First-principles data

Dy5Mg24 (I-43m)
functional: r2SCAN meta-GGA
N_5d(EF) of Dy in states/(eV·Dy atom): 1.68

anti-ThCr2Si2-type BiLa2O2
functional: r2SCAN meta-GGA
N_5d(EF) of La in states/(eV·La atom): 0.063
N_4f(EF) of La in states/(eV·La atom): 0.020
N_6s(EF) of Bi in states/(eV·Bi atom): 0.011
N_6p(EF) of Bi in states/(eV·Bi atom): 0.54
N_2p(EF) of O in states/(eV·O atom): 0.011

Cu4AgAl3 (Pmma)
functional: r2SCAN meta-GGA
N_3d(EF) of Cu in states/(eV·Cu atom): 0.069
N_4d(EF) of Ag in states/(eV·Ag atom): 0.046
N_3p(EF) of Al in states/(eV·Al atom): 0.28

Ca2Ga3Ru2 (C2/m)
functional: r2SCAN meta-GGA
N_3d(EF) of Ca in states/(eV·Ca atom): 0.18
N_4d(EF) of Ru in states/(eV·Ru atom): 0.89
N_4s(EF) of Ga in states/(eV·Ga atom): 0.037
N_4p(EF) of Ga in states/(eV·Ga atom): 0.33